{"formula": "orthorhombic NaHoTi2O6", "sg": "Pmn2_1", "xc": "DFT (r2SCAN)", "cell volume V [Å³]": 217.8, "number of atoms in the cell": 20}
{"formula": "monoclinic CsRbAgSb", "sg": "P2_1/m", "xc": "SCAN+rVV10", "cell volume V (8 atoms) [Å³]": 311.1}
{"formula": "tetragonal Ru2PtAgAl", "sg": "I4mm", "xc": "DFT-PBEsol", "cell volume [Å³]": 143.2, "number of formula units Z": 2}
{"formula": "CsCl-type NiAl", "xc": "optB88-vdW", "volume of the conventional unit cell (Z = 1) [Å³]": 24.05}
{"formula": "tetragonal Li4NH", "sg": "I4_1/a", "xc": "PET-MAD-S 1.6 (machine-learned potential)", "cell volume (24 atoms) [Å³]": 230.4}
{"formula": "KAgH3", "sg": "I4/mmm", "xc": "hybrid DFT (HSE06)", "cell volume V (20 atoms) [Å³]": 291.2}
{"formula": "rhombohedral WNi2Si3", "sg": "R3m", "xc": "DFT-PBEsol", "volume of the unit cell (hexagonal axes, Z = 3) [Å³]": 244.4}
{"formula": "rhombohedral Pb3CdS2Se2", "sg": "R3m", "xc": "SevenNet-0 (machine-learned potential)", "cell volume (hexagonal axes, 24 atoms) [Å³]": 643.3, "volume per atom [Å³]": 26.80}
{"formula": "rhombohedral VPdS2", "sg": "R-3m", "xc": "PET-OMat-S (machine-learned potential)", "volume of the conventional unit cell (hexagonal axes) [Å³]": 191.8, "number of formula units Z": 3}
{"formula": "hexagonal V3GaB5", "sg": "P-6m2", "xc": "DFT-PBE", "volume of the unit cell (Z = 2) [Å³]": 167.6}
{"formula": "orthorhombic CN", "sg": "Pnnm", "xc": "B3LYP", "unit cell volume (8 atoms) [Å³]": 49.61}
{"formula": "RhPt6Au", "sg": "P4/mmm", "xc": "DFT (r2SCAN)", "unit cell volume (8 atoms) [Å³]": 123.4}
{"formula": "tetragonal BaMnPF", "sg": "P4/nmm", "xc": "r2SCAN+rVV10", "unit cell volume [Å³]": 162.5, "number of atoms in the cell": 8}
{"formula": "hexagonal YPt2Ge", "sg": "P6_3/mmc", "xc": "DFT-PBEsol", "conventional cell volume [Å³]": 145.8, "number of atoms in the cell": 8}
{"formula": "TiGe", "sg": "F-43m", "xc": "rSCAN", "volume of the unit cell (Z = 4) [Å³]": 197.6}
{"formula": "antifluorite Rb2Te", "sg": "Fm-3m", "xc": "DFT (r2SCAN)", "unit cell volume [Å³]": 626.8, "number of atoms in the cell": 12, "volume per atom [Å³]": 52.23}
{"formula": "C54 TiSi2", "sg": "Fddd", "xc": "PET-MAD-S 1.6 (machine-learned potential)", "unit-cell volume (24 atoms) [Å³]": 332.6}
{"formula": "BiNbO4", "sg": "Pnna", "xc": "PET-OMat-S (machine-learned potential)", "unit cell volume (Z = 4) [Å³]": 351.4}
{"formula": "InSnO3", "sg": "P-31m", "xc": "DFT-PBEsol", "unit cell volume [Å³]": 171.5, "number of formula units Z": 2}
{"formula": "rhombohedral Sr2CuO2I", "sg": "R-3m", "xc": "DFT (LDA)", "unit cell volume (hexagonal axes, 18 atoms) [Å³]": 401.6}
{"formula": "cubic Mg2ZrTiO6", "sg": "Fm-3m", "xc": "SevenNet-l3i5 (machine-learned potential)", "unit-cell volume [Å³]": 506.1, "number of formula units Z": 4}
{"formula": "Sr2PdGa2", "sg": "C2/m", "xc": "DFT (r2SCAN)", "volume of the unit cell (20 atoms) [Å³]": 524.6, "volume per atom [Å³]": 26.23}
{"formula": "Cu3V2Sb4", "sg": "P63/mmc", "xc": "DFT-PBEsol", "unit cell volume [Å³]": 322.9, "number of formula units Z": 2}
{"formula": "trigonal Cd3HgS2Te2", "sg": "P3m1", "xc": "MACE-MPA-0 (machine-learned potential)", "conventional cell volume [Å³]": 252.6, "number of formula units Z": 1}